Computed values

| formula | symmetry | method | result |
|---|---|---|---|
| triclinic KIn₂TiBr₆ | P-1 | r2SCAN+U+rVV10 | effective mass of electrons at an angle of 5° to the crystallographic b axis 2.0 m_0; electron m* at 25° relative to the c axis 4.8 m_0; effective mass of conduction electrons along a direction inclined 15° to the reciprocal lattice vector a* 8.5 m_0 |
| orthorhombic BiMn₂O₂(PO₄) | Pnma | r2SCAN+U | effective mass of electrons along the crystallographic b axis 0.53 m_0; electron effective mass along the c axis 1.0 m_0; electron mass parallel to the a-axis 48 m_0 |
| tetragonal EuVO₄ (europium(III) vanadate) | I4₁/amd | r2SCAN | effective mass of electrons in the (001) plane 46 m_0; electron effective mass along the c axis 9.0 m_0 |
| monoclinic TlAc₂PuO₈ | P2/m | r2SCAN | conduction-band effective mass at 15° from [10−1] 15 m_0; effective mass of conduction electrons along a direction inclined 20° to the reciprocal lattice vector a* 28 m_0 |
| trigonal TlMgInBr₆ | P312 | r2SCAN+rVV10 | effective mass of electrons in the (001) plane 1.3 m_0; electron effective mass along the c axis 0.83 m_0 |
| tetragonal HgGe₂S₄ | I4/m | r2SCAN+rVV10 | effective mass of electrons in the (001) plane 0.66 m_0; electron effective mass along the c axis 0.33 m_0 |
| monoclinic CaYAgS₃ | C2/m | r2SCAN | effective mass of electrons along the crystallographic b axis 0.35 m_0; electron effective mass along the c axis 0.35 m_0; effective electron mass along a* 1.1 m_0 |
| Sc2SeSBr2 | Pmm2 | r2SCAN+rVV10 | effective mass of electrons along the crystallographic b axis 1.1 m_0; electron mass parallel to the a-axis 1.4 m_0; electron effective mass along the c axis 2.6 m_0 |
| tetragonal VP₂H₈Br₆ | I4/m | r2SCAN+rVV10 | effective mass of electrons in the (001) plane 3.8 m_0; electron effective mass along the c axis 2.8 m_0 |
| monoclinic Na₂SbB₃O₈ | P2₁/c | r2SCAN | electron mass 25° off the a-axis 0.61 m_0; effective mass of electrons along the crystallographic b axis 0.69 m_0; conduction-band effective mass at 6° from [101] 0.76 m_0 |
| tetragonal SrSnTe₂ | P4/mmm | r2SCAN+rVV10 | effective mass of electrons in the (001) plane 0.14 m_0; electron effective mass along the c axis 0.32 m_0 |
| yavapaiite (ferric potassium sulfate) | - | r2SCAN+U | electron mass parallel to the a-axis 17 m_0; effective mass of electrons along the crystallographic b axis 42 m_0 |
| monoclinic V₃TeI₄Cl₃ | Cm | r2SCAN+U+rVV10 | effective mass of electrons along the crystallographic b axis 2.3 m_0; electron mass 3° off the a-axis 4.1 m_0; electron mass 3° off the ab-plane normal 19 m_0 |
| monoclinic C₈H₁₀I₂ | C2/c | r2SCAN+rVV10 | effective mass of electrons along the crystallographic b axis 1.3 m_0; electron m* at 9° relative to the c axis 2.5 m_0; effective mass of conduction electrons along a direction inclined 9° to the reciprocal lattice vector a* 3.9 m_0 |
| Na2NpO4 | Pbam | r2SCAN | electron effective mass along the c axis 2.0 m_0 |
| NaLiCd2Cl6 | R3 | r2SCAN | effective mass of electrons in the (001) plane 0.48 m_0; electron effective mass along the c axis 0.42 m_0 |